First-principles data

Within r2SCAN with HSE06 band edges, $\mathrm{v_{Ag}}$ in LaAgOTe (P4/nmm) (in the growth that favours it most) is found to have an energy of formation for net charge 0 with the electron chemical potential at the VBM of 0.60 eV and an energy of formation for net charge -1 with the electron chemical potential at the VBM of 0.62 eV.
Within r2SCAN+rVV10 with HSE06 band edges, $\mathrm{Ca_{Dy}}$ in Na$_{3}$DyCl$_{6}$ (P2$_{1}$/c) (in the growth that favours it most) (remark: further charges may be stable) is found to have an energy of formation for net charge 0 with the electron chemical potential at the VBM of 1.38 eV and an energy of formation for net charge -1 with the electron chemical potential at the VBM of 3.27 eV.